First-principles data

r2SCAN predicts that La<sub>2</sub>Ir<sub>4</sub>Sb<sub>3</sub>As (No. 115) has a states at the Fermi level per eV per atom of its element (As 4p) of 0.19. r2SCAN gives ZrNi4Ga2Al (R-3m) a states at the Fermi level per eV per atom of its element (Zr 4d) of 1.01, a states at the Fermi level per eV per atom of its element (Ni 3d) of 0.62, a states at the Fermi level per eV per atom of its element (Ga 4s) of 0.047, a states at the Fermi level per eV per atom of its element (Ga 4p) of 0.32 and a states at the Fermi level per eV per atom of its element (Al 3p) of 0.20. r2SCAN gives AgTi3S6 (P-31c) a states at the Fermi level per eV per atom of its element (Ag 4d) of 0.067, a states at the Fermi level per eV per atom of its element (Ti 3d) of 1.06 and a states at the Fermi level per eV per atom of its element (S 3p) of 0.11. r2SCAN gives Pd7SnAs2Te2 (I4/mmm) a states at the Fermi level per eV per atom of its element (Pd 4d) of 0.21, a states at the Fermi level per eV per atom of its element (Sn 5s) of 0.016, a states at the Fermi level per eV per atom of its element (Sn 5p) of 0.30, a states at the Fermi level per eV per atom of its element (As 4s) of 0.038, a states at the Fermi level per eV per atom of its element (As 4p) of 0.34 and a states at the Fermi level per eV per atom of its element (Te 5s) of 0.016. r2SCAN predicts that Zr<sub>2</sub>S<sub>3</sub> (No. 12) has a states at the Fermi level per eV per atom of its element (Zr 4d) of 0.94 and a states at the Fermi level per eV per atom of its element (S 3p) of 0.11. r2SCAN gives La<sub>3</sub>WC<sub>3</sub> (No. 63) a states at the Fermi level per eV per atom of its element (La 5d) of 0.38, a states at the Fermi level per eV per atom of its element (La 4f) of 0.032, a states at the Fermi level per eV per atom of its element (W 5d) of 0.24 and a states at the Fermi level per eV per atom of its element (C 2p) of 0.069. r2SCAN gives La<sub>2</sub>Pd<sub>5</sub>Ga (No. 107) a states at the Fermi level per eV per atom of its element (La 5d) of 0.22, a states at the Fermi level per eV per atom of its element (La 4f) of 0.044, a states at the Fermi level per eV per atom of its element (Pd 4d) of 0.15, a states at the Fermi level per eV per atom of its element (Ga 4s) of 0.036 and a states at the Fermi level per eV per atom of its element (Ga 4p) of 0.66. r2SCAN gives CeIr2Ge2 (P4/nmm) a states at the Fermi level per eV per atom of its element (Ce 5d) of 0.48, a states at the Fermi level per eV per atom of its element (Ce 4f) of 1.58, a states at the Fermi level per eV per atom of its element (Ir 5d) of 0.32, a states at the Fermi level per eV per atom of its element (Ge 4s) of 0.026 and a states at the Fermi level per eV per atom of its element (Ge 4p) of 0.25. r2SCAN predicts that Ca<sub>6</sub>PtAg (No. 38) has a states at the Fermi level per eV per atom of its element (Ca 3d) of 0.52, a states at the Fermi level per eV per atom of its element (Pt 5d) of 0.083 and a states at the Fermi level per eV per atom of its element (Ag 4d) of 0.024. r2SCAN predicts that Y<sub>5</sub>AgSi<sub>2</sub> (No. 140) has a states at the Fermi level per eV per atom of its element (Y 4d) of 0.76, a states at the Fermi level per eV per atom of its element (Ag 4d) of 0.032 and a states at the Fermi level per eV per atom of its element (Si 3p) of 0.14. r2SCAN predicts that V<sub>3</sub>Rh<sub>2</sub>Ir (No. 46) has a states at the Fermi level per eV per atom of its element (V 3d) of 0.69, a states at the Fermi level per eV per atom of its element (Rh 4d) of 0.26 and a states at the Fermi level per eV per atom of its element (Ir 5d) of 0.18. r2SCAN predicts that CaRh<sub>2</sub>In<sub>2</sub> (No. 127) has a states at the Fermi level per eV per atom of its element (Ca 3d) of 0.11, a states at the Fermi level per eV per atom of its element (Rh 4d) of 0.35, a states at the Fermi level per eV per atom of its element (In 5s) of 0.026 and a states at the Fermi level per eV per atom of its element (In 5p) of 0.29. r2SCAN predicts that CaCrFeP<sub>2</sub> (No. 119) has a states at the Fermi level per eV per atom of its element (Ca 3d) of 0.074, a states at the Fermi level per eV per atom of its element (Cr 3d) of 0.35, a states at the Fermi level per eV per atom of its element (Fe 3d) of 0.38 and a states at the Fermi level per eV per atom of its element (P 3p) of 0.080. r2SCAN predicts that Sr<sub>2</sub>Ag<sub>3</sub>In<sub>4</sub>Al (No. 115) has a states at the Fermi level per eV per atom of its element (Sr 4d) of 0.47, a states at the Fermi level per eV per atom of its element (Ag 4d) of 0.063, a states at the Fermi level per eV per atom of its element (In 5s) of 0.047, a states at the Fermi level per eV per atom of its element (In 5p) of 0.55 and a states at the Fermi level per eV per atom of its element (Al 3p) of 0.31. r2SCAN gives YbCr<sub>2</sub>Al<sub>20</sub> (No. 227) a states at the Fermi level per eV per atom of its element (Yb 5d) of 0.34, a states at the Fermi level per eV per atom of its element (Yb 4f) of 0.47, a states at the Fermi level per eV per atom of its element (Cr 3d) of 0.87 and a states at the Fermi level per eV per atom of its element (Al 3p) of 0.19. r2SCAN predicts that LaRhS (No. 187) has a states at the Fermi level per eV per atom of its element (La 5d) of 0.095, a states at the Fermi level per eV per atom of its element (La 4f) of 0.029, a states at the Fermi level per eV per atom of its element (Rh 4d) of 0.067 and a states at the Fermi level per eV per atom of its element (S 3p) of 0.052.